r²SCAN predicts that Al5CuSe8 [F-43m] has a number of 3d electrons per copper atom in filled states of 9.8, a normalized first moment of the occupied Cu 3d projected density of states about the VBM of -1.36 eV, a number of 3p electrons per aluminum atom in filled states of 1.7, a number of 4p electrons per selenium atom in filled states of 4.6 and a normalized first moment of the occupied Se 4p projected density of states about the VBM of -3.20 eV.

r²SCAN gives Ga2Cu3Sr [P6/mmm] a number of 3d electrons per copper atom in filled states of 9.7, a DOS-weighted average of E − E_F over occupied Cu 3d states of -3.31 eV, a number of 4s electrons per gallium atom in filled states of 1.4, a DOS-weighted average of E − E_F over occupied Ga 4s states of -6.63 eV, a number of 4p electrons per gallium atom in filled states of 2.7 and a DOS-weighted average of E − E_F over occupied Ga 4p states of -3.20 eV.

r²SCAN predicts that CsInF4·2H2O [C2/c] has a number of 5p electrons per cesium atom in filled states of 6.0, a normalized first moment of the occupied Cs 5p projected density of states about the VBM of -4.21 eV, a number of 5s electrons per indium atom in filled states of 0.5, a normalized first moment of the occupied In 5s projected density of states about the VBM of -4.22 eV, a number of 5p electrons per indium atom in filled states of 0.6 and a normalized first moment of the occupied In 5p projected density of states about the VBM of -2.57 eV.

r²SCAN gives Bi4PtPd15 [P4/mmm] a number of 6p electrons per bismuth atom in filled states of 2.9 and a DOS-weighted average of E − E_F over occupied Bi 6p states of -4.65 eV.

r²SCAN+rVV10 predicts that ScK3P2 [Ibam] has a number of 3p electrons per potassium atom in filled states of 6.0, a normalized first moment of the occupied K 3p projected density of states about the VBM of -14.60 eV, a number of 3d electrons per scandium atom in filled states of 1.7, a number of 3p electrons per phosphorus atom in filled states of 4.5 and a normalized first moment of the occupied P 3p projected density of states about the VBM of -1.10 eV.

r²SCAN+rVV10 predicts that Ba2OI [Cmce] has a number of 5p electrons per barium atom in filled states of 5.9, a DOS-weighted average of E − E_F over occupied Ba 5p states of -14.27 eV, a number of 2p electrons per oxygen atom in filled states of 5.3, a DOS-weighted average of E − E_F over occupied O 2p states of -3.74 eV, a number of 5p electrons per iodine atom in filled states of 5.7 and a DOS-weighted average of E − E_F over occupied I 5p states of -4.90 eV.

r²SCAN gives Bi2InTaO7 [Imma] a number of 6s electrons per bismuth atom in filled states of 1.8, a normalized first moment of the occupied Bi 6s projected density of states about the VBM of -8.38 eV, a number of 6p electrons per bismuth atom in filled states of 1.2, a normalized first moment of the occupied Bi 6p projected density of states about the VBM of -3.81 eV, a number of 5s electrons per indium atom in filled states of 0.5 and a normalized first moment of the occupied In 5s projected density of states about the VBM of -4.91 eV.

r²SCAN+rVV10 predicts that ZrAgBa2Te5 [Cmc2_1] has a number of 5s electrons per tellurium atom in filled states of 1.8, a DOS-weighted average of E − E_F over occupied Te 5s states of -10.49 eV, a number of 5p electrons per tellurium atom in filled states of 4.8 and a DOS-weighted average of E − E_F over occupied Te 5p states of -1.98 eV.

r²SCAN gives Ni2TiSc2 [Immm] a number of 3d electrons per scandium atom in filled states of 1.8, a DOS-weighted average of E − E_F over occupied Sc 3d states of -1.78 eV, a number of 3d electrons per titanium atom in filled states of 3.0, a DOS-weighted average of E − E_F over occupied Ti 3d states of -1.58 eV, a number of 3d electrons per nickel atom in filled states of 8.8 and a DOS-weighted average of E − E_F over occupied Ni 3d states of -2.49 eV.

r²SCAN+U+rVV10 gives PtMn2Br8 [C2/m] a number of 3d electrons per manganese atom in filled states of 5.2, a normalized first moment of the occupied Mn 3d projected density of states about the VBM of -3.10 eV, a number of 5d electrons per platinum atom in filled states of 8.3, a normalized first moment of the occupied Pt 5d projected density of states about the VBM of -3.54 eV, a number of 4p electrons per bromine atom in filled states of 5.4 and a normalized first moment of the occupied Br 4p projected density of states about the VBM of -1.92 eV.

r²SCAN gives Mn12Zr [C2] a number of 4d electrons per zirconium atom in filled states of 3.3, a DOS-weighted average of E − E_F over occupied Zr 4d states of -1.84 eV, a number of 3d electrons per manganese atom in filled states of 5.6 and a DOS-weighted average of E − E_F over occupied Mn 3d states of -3.33 eV.

r²SCAN+rVV10 gives SnCa2Se4 [Pbam] a number of 5s electrons per tin atom in filled states of 1.3, a normalized first moment of the occupied Sn 5s projected density of states about the VBM of -7.31 eV, a number of 5p electrons per tin atom in filled states of 2.0, a number of 4p electrons per selenium atom in filled states of 5.0 and a normalized first moment of the occupied Se 4p projected density of states about the VBM of -1.76 eV.

r²SCAN gives Li2Mg2PdAuGa2 [P-4m2] a number of 4p electrons per gallium atom in filled states of 3.1 and a DOS-weighted average of E − E_F over occupied Ga 4p states of -2.72 eV.

r²SCAN predicts that Ti3Cu2 [I4/mmm] has a number of 3d electrons per titanium atom in filled states of 3.0, a DOS-weighted average of E − E_F over occupied Ti 3d states of -1.29 eV, a number of 3d electrons per copper atom in filled states of 9.7 and a DOS-weighted average of E − E_F over occupied Cu 3d states of -3.52 eV.

r²SCAN+rVV10 predicts that C28H24O4 [P-1] has a number of 2p electrons per carbon atom in filled states of 2.8, a normalized first moment of the occupied C 2p projected density of states about the VBM of -5.35 eV, a number of 1s electrons per hydrogen atom in filled states of 0.7, a normalized first moment of the occupied H 1s projected density of states about the VBM of -5.96 eV, a number of 2p electrons per oxygen atom in filled states of 4.4 and a normalized first moment of the occupied O 2p projected density of states about the VBM of -4.95 eV.

r²SCAN gives ZnPt4Rh5 [Pmmm] a number of 4d electrons per rhodium atom in filled states of 8.3, a DOS-weighted average of E − E_F over occupied Rh 4d states of -2.69 eV, a number of 5d electrons per platinum atom in filled states of 8.9, a DOS-weighted average of E − E_F over occupied Pt 5d states of -3.84 eV, a number of 3d electrons per zinc atom in filled states of 10 and a DOS-weighted average of E − E_F over occupied Zn 3d states of -7.23 eV.